Computed values

With r2SCAN, we obtain for Ba2Ga7Pt [P-4m2] a Ba 5d partial density of states at the Fermi level per eV per Ba atom of 0.51, a Pt 5d partial density of states at the Fermi level per eV per Pt atom of 0.37, a Ga 4s partial density of states at the Fermi level per eV per Ga atom of 0.050 and a Ga 4p partial density of states at the Fermi level per eV per Ga atom of 0.33.
Calculations on SrSc2Ir9 [R-3m] with r2SCAN yield a Sr 4d partial density of states at the Fermi level per eV per Sr atom of 0.35, a Sc 3d partial density of states at the Fermi level per eV per Sc atom of 0.36 and an Ir 5d partial density of states at the Fermi level per eV per Ir atom of 1.18.
Calculations on AgCuGaZn [P4mm] with r2SCAN yield a Cu 3d partial density of states at the Fermi level per eV per Cu atom of 0.080, an Ag 4d partial density of states at the Fermi level per eV per Ag atom of 0.042, a Zn 3d partial density of states at the Fermi level per eV per Zn atom of 0.005, a Ga 4s partial density of states at the Fermi level per eV per Ga atom of 0.12 and a Ga 4p partial density of states at the Fermi level per eV per Ga atom of 0.26.
With r2SCAN, we obtain for Pb2MgIrO6 [P21/c] a Pb 6s partial density of states at the Fermi level per eV per Pb atom of 0.023, a Pb 6p partial density of states at the Fermi level per eV per Pb atom of 0.015, an Ir 5d partial density of states at the Fermi level per eV per Ir atom of 0.21 and an O 2p partial density of states at the Fermi level per eV per O atom of 0.050.
Calculations on HfIrRh2 [P4/mmm] with r2SCAN yield a Hf 5d partial density of states at the Fermi level per eV per Hf atom of 0.44, a Rh 4d partial density of states at the Fermi level per eV per Rh atom of 0.62 and an Ir 5d partial density of states at the Fermi level per eV per Ir atom of 0.74.
Calculations on SrCaN [P21/m] with r²SCAN+rVV10 yield a Sr 4d partial density of states at the Fermi level per eV per Sr atom of 0.29, a Ca 3d partial density of states at the Fermi level per eV per Ca atom of 0.14 and a N 2p partial density of states at the Fermi level per eV per N atom of 0.099.
With r2SCAN, we obtain for Sc3MgAl [Cmcm] a Sc 3d partial density of states at the Fermi level per eV per Sc atom of 0.90 and an Al 3p partial density of states at the Fermi level per eV per Al atom of 0.17.
With r2SCAN, we obtain for CaGe2IrZn [I-4m2] a Ca 3d partial density of states at the Fermi level per eV per Ca atom of 0.39, an Ir 5d partial density of states at the Fermi level per eV per Ir atom of 0.92, a Zn 3d partial density of states at the Fermi level per eV per Zn atom of 0.025, a Ge 4s partial density of states at the Fermi level per eV per Ge atom of 0.042 and a Ge 4p partial density of states at the Fermi level per eV per Ge atom of 0.39.
Calculations on BiPZr2 [R3m] with r2SCAN yield a Zr 4d partial density of states at the Fermi level per eV per Zr atom of 0.16, a Bi 6s partial density of states at the Fermi level per eV per Bi atom of 0.001, a Bi 6p partial density of states at the Fermi level per eV per Bi atom of 0.026 and a P 3p partial density of states at the Fermi level per eV per P atom of 0.008.
Calculations on LiNiH3 [Pm-3m] with r2SCAN yield a Ni 3d partial density of states at the Fermi level per eV per Ni atom of 0.39 and a H 1s partial density of states at the Fermi level per eV per H atom of 0.068.
With r2SCAN, we obtain for AgGaV [P21/m] a V 3d partial density of states at the Fermi level per eV per V atom of 0.50, an Ag 4d partial density of states at the Fermi level per eV per Ag atom of 0.043, a Ga 4s partial density of states at the Fermi level per eV per Ga atom of 0.040 and a Ga 4p partial density of states at the Fermi level per eV per Ga atom of 0.23.
With r2SCAN, we obtain for Au2In9Sr3 [Immm] a Sr 4d partial density of states at the Fermi level per eV per Sr atom of 0.36, an Au 5d partial density of states at the Fermi level per eV per Au atom of 0.075, an In 5s partial density of states at the Fermi level per eV per In atom of 0.066 and an In 5p partial density of states at the Fermi level per eV per In atom of 0.24.
Calculations on ScZrZnIn [Pmmm] with r2SCAN yield a Sc 3d partial density of states at the Fermi level per eV per Sc atom of 0.67, a Zr 4d partial density of states at the Fermi level per eV per Zr atom of 0.62, a Zn 3d partial density of states at the Fermi level per eV per Zn atom of 0.009, an In 5s partial density of states at the Fermi level per eV per In atom of 0.004 and an In 5p partial density of states at the Fermi level per eV per In atom of 0.22.
With r2SCAN, we obtain for La3NiZn3 [Imm2] a La 5d partial density of states at the Fermi level per eV per La atom of 1.22, a La 4f partial density of states at the Fermi level per eV per La atom of 0.14, a Ni 3d partial density of states at the Fermi level per eV per Ni atom of 0.33 and a Zn 3d partial density of states at the Fermi level per eV per Zn atom of 0.012.
With r2SCAN, we obtain for Al2CoNiRh2Ti2 [P-4m2] a Ti 3d partial density of states at the Fermi level per eV per Ti atom of 0.66, a Co 3d partial density of states at the Fermi level per eV per Co atom of 0.28, a Ni 3d partial density of states at the Fermi level per eV per Ni atom of 0.84, a Rh 4d partial density of states at the Fermi level per eV per Rh atom of 0.44 and an Al 3p partial density of states at the Fermi level per eV per Al atom of 0.30.
With r2SCAN, we obtain for LiOsO4 [P2/c] an Os 5d partial density of states at the Fermi level per eV per Os atom of 0.91 and an O 2p partial density of states at the Fermi level per eV per O atom of 0.22.